First-principles data

Nb5V3Pd [Imm2, #44]
functional: BEEF-vdW
volume of the conventional unit cell: 294.5 Å³
number of atoms in the cell: 18
volume per atom: 16.36 Å³

ScMnOs [Cmcm, #63]
functional: r2SCAN
volume of the conventional unit cell: 388.6 Å³
number of atoms in the cell: 24
volume per atom: 16.19 Å³

U3Si2 [Pbam]
functional: PBE
volume of the conventional unit cell (Z = 2): 192.7 Å³

MoAg3S4 [Fmm2, #42]
functional: PBEsol
volume of the conventional unit cell (32 atoms): 698.3 Å³

TiVO4 [P212121]
functional: PBEsol
volume of the conventional unit cell: 246.4 Å³
number of atoms in the cell: 24

Ca6SnSiNF [F-43m, #216]
functional: r2SCAN
volume of the conventional unit cell (Z = 4): 904.8 Å³

tellurobismuthite (bismuth(III) telluride)
functional: PBE
volume of the conventional unit cell (hexagonal axes, Z = 3): 566.1 Å³
volume per atom: 37.74 Å³

SrMg(CO3)2 [R-3, #148]
functional: r2SCAN
volume of the conventional unit cell (hexagonal axes, Z = 3): 343.8 Å³